cubic MnTiF6(110) surface in Fm-3m, cubic, terminated by 2 F over MnTiF2, from the bulk band edges / r²SCAN+U / surface ionisation energy: 7.65 eV
triclinic BeAl2Te3Se in P1, triclinic, -1.5% uniaxial deformation along [100] / PBEsol / average volume per atom: 26.5 A^3/atom
trigonal Mn4Zn2CN in P-3m1, trigonal / r²SCAN + spin-orbit coupling / MAE density: 0.43 MJ/m³ / anisotropy energy E_ani: 0.062 meV per magnetic atom
monoclinic Ag2HgGeTe2S2 in C2, monoclinic / r²SCAN+rVV10 and r²SCAN / longitudinal e_max: 0.48 C/m² / effective d33 along the optimum direction: 14.1 pC/N / max. piezo charge constant d (shear mode): 29.3 pC/N / absolute value of the hydrostatic piezoelectric charge coefficient: 0.0 pC/N / maximum g33 over all directions: 95.9 mV m/N / maximum thickness-mode electromechanical coupling coefficient k_t²: 2.7 %
monoclinic MgMn2(PO4)2 in C2, monoclinic / r²SCAN+U / formation energy relative to the convex hull: 78 meV per atom / density ρ: 3.58 g/cm³
Ba3Pt2Ga9 in Immm / r²SCAN / resistivity–mean free path product along the worst axis: 28.8 ×10⁻¹⁶ Ω m²
Tl3HfF7 in R3m / r²SCAN / shortest Hf–F distance: 2.04 angstrom / shortest Tl–F distance: 2.70 angstrom
monoclinic TlBiBr4 in C2/c, monoclinic / r²SCAN+rVV10 / VB1–VB2 splitting: 0.10 eV
Rh(111) on BaO(001) (rock salt structure) / r²SCAN+rVV10 with HSE06 band edges / φBn: 1.77 eV
Sr5Zn4Ga in P4/mmm / r²SCAN / width of the photon-energy range with hyperbolic dispersion: 0.00 eV / interband ε2 averaged over 800–2500 nm: 28
ThOSe in P4/nmm, interstitial Se / HSE06 (remark: further charges may be stable) / transition level ε(+2/0) measured from the VBM: 0.35 eV / transition level ε(+2/0) measured down from the CBM: 1.26 eV
cubic NaIn2AlF6 in Fm-3m, cubic / HSE06 / calculated bandgap: 4.13 eV
TaNbFe2 in P4/mmm / r²SCAN / magnetic polarization J: 0.42 T / DOS spin polarization at EF: 63 %
tetragonal Pt7InBi2P2 in I4/mmm, tetragonal / r²SCAN / interband imaginary permittivity ε″ at 3 eV: 12 / interband imaginary permittivity ε″ at 5 eV: 6.0
rhombohedral Hf2CrFe3 in R-3m, rhombohedral / r²SCAN / net magnetic moment μ: 0.00 μB/atom
rhombohedral CsRbV2Cl8 in R-3, rhombohedral / r²SCAN+U+rVV10 / m* of holes parallel to the (001) plane: 14 m0 / hole effective mass along c: 12 m0
cubic SnTe3O8 in Ia-3, cubic, hydrogen interstitial defect (H(i)) / HSE06 / transition level ε(+1/−1) measured from the VBM: 3.91 eV / transition level ε(+1/−1) measured down from the CBM: 0.74 eV
triclinic C14H9Cl2N in P-1, triclinic / r²SCAN+rVV10 / elastic stiffness constant C11: 19.2 GPa / elastic stiffness constant C12: 9.4 GPa / elastic stiffness constant C13: 8.8 GPa / elastic stiffness constant C22: 15.8 GPa / elastic stiffness constant C23: 8.5 GPa / elastic stiffness constant C33: 23.7 GPa
triclinic Ba2BiIrO6 in P-1, triclinic / r²SCAN (remark: has imaginary modes; without LO-TO splitting) / highest phonon wavenumber at q = 0 (without LO–TO splitting): 691 cm^-1
hexagonal TiMoN2 in P63/mmc, hexagonal / r²SCAN / density ρ: 7.33 g/cm³ / energy above the convex hull of competing phases: 202 meV per atom / cohesive energy of the solid: 6.01 eV atom⁻¹ / N(EF): 0.69 per eV per atom
monoclinic In4AlP2As3(010) surface in Cm, monoclinic, film thickness 6.3 Å / HISS / calculated bandgap: 1.35 eV
monoclinic NH4SbCl6 in C2/c, monoclinic / r²SCAN+rVV10 / formation energy relative to the convex hull: 0.0 meV per atom / cohesive energy of the solid: 2.92 eV atom⁻¹ / density ρ: 2.69 g/cm³ / ΔHf (incl. SOC): -0.853 eV atom⁻¹
rhombohedral Ba2Ti7O16 in R-3, rhombohedral, p-type conduction / HSE06 + spin-orbit coupling / thermoelectric power at 300 K and a carrier density of 1e+18 cm⁻³: 762 μV/K / thermoelectric power at 300 K and a carrier density of 1e+19 cm⁻³: 564 μV/K / thermoelectric power at 300 K and a carrier density of 1e+20 cm⁻³: 366 μV/K / thermoelectric power at 300 K and a carrier density of 1e+21 cm⁻³: 169 μV/K
rhombohedral As (0001) on top of tetragonal AgGaS2 (110) / r²SCAN+rVV10 / minimum interfacial distance: 2.83 angstrom / interface dipole potential: -0.61 eV
Sc3Hg4Cd in R-3m / r²SCAN / ΔHf: -0.41 eV atom⁻¹
orthorhombic ScNiGe in Pnma, orthorhombic / r²SCAN / average Sc Bader charge: 1.59 e / average Ni Bader charge: -0.72 e / average Ge Bader charge: -0.87 e
monoclinic LaY2Ni4Al2 in C2/m, monoclinic / r²SCAN / electron occupation of the 3d subshell per nickel atom: 8.9 / occupied Ni 3d band centre relative to EF: -1.98 eV / electron occupation of the 3p subshell per aluminum atom: 2.5 / occupied Al 3p band centre relative to EF: -2.64 eV
rhombohedral Al6Ge5 in R-3c, rhombohedral, temperature: 300, mass of: Al, mass: 72.6 / Boltzmann equation in r²SCAN, with Al's mass set to 72.6 / share of κ_lat due to interband phonon tunnelling at 300 K (r2SCAN, Boltzmann equation, mass substitution on one element): 6.00 % / relative weight of four-phonon processes in the scattering of heat-conducting phonons at 300 K after changing the mass of one atomic species (r2SCAN Boltzmann transport): 10.0 % / Λ50 at 300 K (phonon BTE, r2SCAN, mass of one element changed): 143.3 nm / κL along a at 300 K (BTE, r2SCAN, one element's mass modified): 4.06 W/mK / κL along b at 300 K (r2SCAN, phonon BTE, modified mass for one element): 4.06 W/mK / phonon thermal conductivity in the c direction at 300 K from the BTE with r2SCAN force constants and one element assigned a different mass: 4.51 W/mK
Ru3Pt in P-6m2 / r²SCAN / bulk modulus: 314 GPa
rhombohedral Sc4ZnGaAl2 in R-3m, rhombohedral / r²SCAN / resistivity–mean free path product along the worst axis: 22.2 ×10⁻¹⁶ Ω m²
Cu2MgO3 in Pmmn, at 600 K / r²SCAN / lattice thermal conductivity κL: 8.0 W/mK / κL (isotopically pure): 8.1 W/mK / κph with boundary scattering for 100 nm grains: 5.0 W/mK / lattice thermal diffusivity: 2.0 mm²/s / constant-volume heat capacity: 3.91 MJ/(m³ K) / heat-capacity-weighted relative anharmonic linewidth (% of phonon frequency): 3.9
TiMnAs2 in P-3m1, (20-21) surface / r²SCAN / WF: 4.23 eV